r2SCAN+rVV10 predicts that the Ta2B (101)/K2SO4 (001) interface has a minimum atom–atom distance between film and substrate of 2.36 Å and a dipole potential step across the interface of 3.04 eV.